With r²SCAN+rVV10, we obtain for an orthorhombic C9H11ClCuN6(100) slab (Pmn21, no. 31) (top layer H, then H and N and, on the other side, top layer CuC3N2H3Cl, then H) a mean surface energy of 0.27 J/m², an empty surface states below conduction bottom of 0.86 eV and a mean tensile surface stress averaged over directions of 0.4 N/m. With DFT (r2SCAN), we obtain for a stannite silver zinc tin sulfide(101) slab (top layer a half layer of Zn, then S) a mean surface energy of 0.47 J/m², a filled surface states above valence top of 0.13 eV and a mean tensile surface stress averaged over directions of -0.2 N/m.